First-principles data

Sr9Cu2Zn4O14 in #12, zinc antisite on the copper site (Zn(Cu)), Δμ at the growth limit of lowest defect ΔH_f by r2SCAN with HSE06 band edges -> defect formation energy of the +1 charge state for E_F at the valence band edge -0.75 eV, defect formation energy of the -1 charge state for E_F at the valence band edge 5.53 eV
Cu2MoSe4 in #111, substitutional magnesium impurity at the copper site (Mg(Cu)), Δμ at the growth limit of lowest defect ΔH_f by r2SCAN+rVV10 with HSE06 band edges (remark: further charges may be stable) -> defect formation energy of the +1 charge state for E_F at the valence band edge 1.27 eV, defect formation energy of the -1 charge state for E_F at the valence band edge 3.52 eV
distorted perovskite calcium hafnium sulfide, calcium antisite on the hafnium site (Ca(Hf)), Δμ at the growth limit of lowest defect ΔH_f by r2SCAN with HSE06 band edges (remark: further charges may be stable) -> defect formation energy of the 0 charge state for E_F at the valence band edge 3.01 eV, defect formation energy of the -1 charge state for E_F at the valence band edge 3.02 eV, defect formation energy of the -2 charge state for E_F at the valence band edge 3.41 eV
Na2Cu4S3 in C2/m, Ni on Cu's site, site 4i at 0.47 0 0.87, in the growth that favours it most by r2SCAN with HSE06 band edges (remark: further charges may be stable) -> defect formation energy of the +1 charge state for E_F at the valence band edge 1.11 eV, defect formation energy of the 0 charge state for E_F at the valence band edge 0.29 eV, defect formation energy of the -1 charge state for E_F at the valence band edge 1.30 eV
skutterudite CoAs3 in Im-3, S on As's site, in the growth that favours it most by r2SCAN with HSE06 band edges (remark: further charges may be stable) -> defect formation energy of the +1 charge state for E_F at the valence band edge 0.68 eV, defect formation energy of the 0 charge state for E_F at the valence band edge 1.27 eV
AgCuAl2Te4 in #121, missing copper atom (v(Cu)), Δμ at the growth limit of lowest defect ΔH_f by r2SCAN+rVV10 with HSE06 band edges -> defect formation energy of the 0 charge state for E_F at the valence band edge 0.36 eV, defect formation energy of the -1 charge state for E_F at the valence band edge 0.43 eV
Zn4Se3S in #215, selenium antisite on the zinc site (Se(Zn)), Δμ at the growth limit of lowest defect ΔH_f by r2SCAN with HSE06 band edges (remark: further charges may be stable) -> defect formation energy of the +2 charge state for E_F at the valence band edge 1.00 eV, defect formation energy of the +1 charge state for E_F at the valence band edge 1.21 eV, defect formation energy of the 0 charge state for E_F at the valence band edge 1.80 eV, defect formation energy of the -1 charge state for E_F at the valence band edge 3.79 eV, defect formation energy of the -2 charge state for E_F at the valence band edge 5.68 eV
Si2(CN2)N2 in #41, substitutional ruthenium impurity at the carbon site (Ru(C)), μ_i fixed by the host's decomposition phases by r2SCAN with HSE06 band edges -> defect formation energy of the -4 charge state for E_F at the valence band edge 22.61 eV
Ba4RhSbO8 in #65, antimony antisite on the rhodium site (Sb(Rh)), Δμ at the growth limit of lowest defect ΔH_f by r2SCAN with HSE06 band edges (remark: further charges may be stable) -> defect formation energy of the +2 charge state for E_F at the valence band edge -2.30 eV
Cu2HgSiTe2S2 in #5, substitutional aluminum impurity at the silicon site (Al(Si)), Δμ at the growth limit of lowest defect ΔH_f by r2SCAN with HSE06 band edges -> defect formation energy of the 0 charge state for E_F at the valence band edge 1.01 eV, defect formation energy of the -1 charge state for E_F at the valence band edge 1.04 eV
BaSiO3 in P212121, Fe on Si's site, in the growth that favours it most by r2SCAN with HSE06 band edges -> defect formation energy of the -1 charge state for E_F at the valence band edge 3.90 eV, defect formation energy of the -2 charge state for E_F at the valence band edge 9.01 eV, defect formation energy of the -3 charge state for E_F at the valence band edge 15.23 eV
RbSmO2 in #166, missing rubidium atom (v(Rb)), Δμ at the growth limit of lowest defect ΔH_f by r2SCAN with HSE06 band edges (remark: further charges may be stable) -> defect formation energy of the 0 charge state for E_F at the valence band edge 1.65 eV, defect formation energy of the -1 charge state for E_F at the valence band edge 2.48 eV
chalcopyrite copper gallium telluride, substitutional nitrogen impurity at the tellurium site (N(Te)), Δμ at the growth limit of lowest defect ΔH_f by r2SCAN+rVV10 with HSE06 band edges -> defect formation energy of the 0 charge state for E_F at the valence band edge 2.67 eV, defect formation energy of the -1 charge state for E_F at the valence band edge 2.69 eV
Ta2Sb2S7 in #44, substitutional arsenic impurity at the sulfur site (As(S)), Wyckoff 4d, x = 0, y = 0.31, z = 0.18, most favourable chemical potentials for this defect by r2SCAN+rVV10 with HSE06 band edges -> defect formation energy of the 0 charge state for E_F at the valence band edge 0.53 eV, defect formation energy of the -1 charge state for E_F at the valence band edge 0.61 eV
orthorhombic calcium metagermanate perovskite, native oxygen interstitial (O(i)), Δμ at the growth limit of lowest defect ΔH_f by r2SCAN with HSE06 band edges (remark: further charges may be stable) -> defect formation energy of the +1 charge state for E_F at the valence band edge 2.71 eV, defect formation energy of the 0 charge state for E_F at the valence band edge 3.71 eV, defect formation energy of the -1 charge state for E_F at the valence band edge 8.21 eV, defect formation energy of the -2 charge state for E_F at the valence band edge 11.21 eV
AlGeO3 in #162, hydrogen interstitial (H(i)), Δμ at the growth limit of lowest defect ΔH_f by r2SCAN with HSE06 band edges -> defect formation energy of the +1 charge state for E_F at the valence band edge -1.19 eV, defect formation energy of the -1 charge state for E_F at the valence band edge 6.00 eV
Sr2ZnBiP in P21/m, O on P's site, in the growth that favours it most by r2SCAN+rVV10 with HSE06 band edges -> defect formation energy of the +1 charge state for E_F at the valence band edge 1.23 eV, defect formation energy of the 0 charge state for E_F at the valence band edge 1.64 eV, defect formation energy of the -1 charge state for E_F at the valence band edge 2.24 eV
BaSi2O5 in C2/c, O vacancy, site 4e at 0 0.77 0.25, in the growth that favours it most by r2SCAN with HSE06 band edges (remark: further charges may be stable) -> defect formation energy of the +2 charge state for E_F at the valence band edge -6.27 eV, defect formation energy of the 0 charge state for E_F at the valence band edge 1.11 eV
Ag4P2S7 in #15, missing silver atom (v(Ag)), 8f position, fractional coordinates 0.04, 0.22, 0.05, synthesis conditions most favouring the defect by r2SCAN with HSE06 band edges -> defect formation energy of the 0 charge state for E_F at the valence band edge 0.93 eV, defect formation energy of the -1 charge state for E_F at the valence band edge 1.05 eV
CaZr2TeO8 in #65, substitutional fluorine impurity at the oxygen site (F(O)), 4i site at (0, 0.32, 0), under the growth conditions most favorable for the defect by r2SCAN with HSE06 band edges -> defect formation energy of the +1 charge state for E_F at the valence band edge -1.79 eV, defect formation energy of the -1 charge state for E_F at the valence band edge 4.72 eV
PbTi2O6 in #12, hydrogen interstitial (H(i)), μ_i fixed by the host's decomposition phases by r2SCAN with HSE06 band edges -> defect formation energy of the +1 charge state for E_F at the valence band edge -1.74 eV, defect formation energy of the 0 charge state for E_F at the valence band edge 0.48 eV
CuAlCl4 in P-42c, Mg on Cu's site, in the growth that favours it most by r2SCAN with HSE06 band edges -> defect formation energy of the +1 charge state for E_F at the valence band edge -0.07 eV, defect formation energy of the 0 charge state for E_F at the valence band edge 3.57 eV, defect formation energy of the -1 charge state for E_F at the valence band edge 6.41 eV
CdInAsS in #160, missing indium atom (v(In)), Δμ at the growth limit of lowest defect ΔH_f by r2SCAN+rVV10 with HSE06 band edges (remark: further charges may be stable) -> defect formation energy of the +1 charge state for E_F at the valence band edge 1.77 eV, defect formation energy of the -1 charge state for E_F at the valence band edge 3.38 eV, defect formation energy of the -2 charge state for E_F at the valence band edge 4.06 eV, defect formation energy of the -3 charge state for E_F at the valence band edge 5.11 eV
Ca3Al2P4 in #15, substitutional lanthanum impurity at the calcium site (La(Ca)), 8f position, fractional coordinates 0.12, 0.37, 0.97, synthesis conditions most favouring the defect by r2SCAN with HSE06 band edges (remark: further charges may be stable) -> defect formation energy of the +1 charge state for E_F at the valence band edge -0.59 eV, defect formation energy of the -1 charge state for E_F at the valence band edge 2.99 eV, defect formation energy of the -2 charge state for E_F at the valence band edge 5.19 eV
CsTa3O6(SeO3)2 in P-3m1, Cs vacancy, in the growth that favours it most by r2SCAN with HSE06 band edges (remark: further charges may be stable) -> defect formation energy of the -1 charge state for E_F at the valence band edge 3.12 eV
Ga2AlSb3 in #119, substitutional magnesium impurity at the gallium site (Mg(Ga)), Δμ at the growth limit of lowest defect ΔH_f by r2SCAN+rVV10 with HSE06 band edges -> defect formation energy of the 0 charge state for E_F at the valence band edge 0.91 eV, defect formation energy of the -1 charge state for E_F at the valence band edge 0.93 eV
GaPSeS3 in P1, interstitial S, in the growth that favours it most by r2SCAN with HSE06 band edges (remark: further charges may be stable) -> defect formation energy of the 0 charge state for E_F at the valence band edge 1.32 eV
ZnAl2GeN4 in #121, germanium antisite on the aluminum site (Ge(Al)), μ_i fixed by the host's decomposition phases by r2SCAN with HSE06 band edges -> defect formation energy of the +1 charge state for E_F at the valence band edge -2.00 eV, defect formation energy of the 0 charge state for E_F at the valence band edge 2.18 eV
SrCaP2 in #189, missing phosphorus atom (v(P)), 4h position, fractional coordinates 1/3, 2/3, 0.31, in the growth environment where the defect forms most easily by r2SCAN+rVV10 with HSE06 band edges -> defect formation energy of the +1 charge state for E_F at the valence band edge 0.47 eV
Pb2ZrTiO6 in R3m, Ru on Ti's site, in the growth that favours it most by r2SCAN with HSE06 band edges -> defect formation energy of the -2 charge state for E_F at the valence band edge 5.54 eV, defect formation energy of the -3 charge state for E_F at the valence band edge 10.27 eV, defect formation energy of the -4 charge state for E_F at the valence band edge 13.84 eV
ZnAlAsSe in #160, missing arsenic atom (v(As)), Δμ at the growth limit of lowest defect ΔH_f by r2SCAN with HSE06 band edges (remark: further charges may be stable) -> defect formation energy of the -3 charge state for E_F at the valence band edge 9.25 eV
zinc-blende gallium arsenide in #216, fluorine interstitial (F(i)), Δμ at the growth limit of lowest defect ΔH_f by r2SCAN with HSE06 band edges (remark: further charges may be stable) -> defect formation energy of the +1 charge state for E_F at the valence band edge 1.90 eV, defect formation energy of the -1 charge state for E_F at the valence band edge 2.01 eV